Computed values

| compound | symmetry | case | theory | (0/−) acceptor level above the valence band [eV] | (0/−) acceptor level below the conduction band [eV] |
|---|---|---|---|---|---|
| WSeS | P-3m1 | Nb-for-W substitution | r2SCAN+rVV10 with HSE06 band edges | 0.10 | 1.29 |